crystal, space group, functional, result
La3Pt2Ge4, C2/m, r²SCAN, resistivity times mean free path along worst axis 38.2 ×10⁻¹⁶ Ω m²
rhombohedral Gd2Fe17C3, No. 166, r²SCAN, resistivity times mean free path along worst axis 25.2 ×10⁻¹⁶ Ω m²; spin polarisation of current 48 %
tetragonal Sc5Ni4Ru, No. 123, r²SCAN, resistivity times mean free path along worst axis 10.8 ×10⁻¹⁶ Ω m²
monoclinic Ba3Pt2Sb4, No. 12, r2SCAN+rVV10, resistivity times mean free path along worst axis 97.5 ×10⁻¹⁶ Ω m²
Ti4CrMn5, P4/mmm, r²SCAN, resistivity times mean free path along worst axis 14.1 ×10⁻¹⁶ Ω m²; spin polarisation of current -14 %
orthorhombic Y4GaCSb, No. 63, r²SCAN, resistivity times mean free path along worst axis 144 ×10⁻¹⁶ Ω m²
monoclinic Y4GePTe2, No. 10, r2SCAN+rVV10, resistivity times mean free path along worst axis 35.5 ×10⁻¹⁶ Ω m²
orthorhombic Ba2PtIrN2, No. 47, r²SCAN, resistivity times mean free path along worst axis 110 ×10⁻¹⁶ Ω m²